α-cristobalite SiO<sub>2</sub> (space group No. 92) ((100) in-plane biaxial strain of +2%, no out-of-plane cell relaxation) was studied in non-SCC DFTB (tight binding), where its strain energy per atom equals 1.613 meV/atom and its half-trace of the in-plane stress tensor (compression negative) equals 0.946 GPa.
Within GGA-PBEsol, BaAg<sub>2</sub>TiF<sub>8</sub> (space group No. 10) ((100) biaxial strain, ε = -0.75%) is found to have a strain energy per atom of 0.408 meV/atom and a half-trace of the in-plane stress tensor (compression negative) of -0.538 GPa.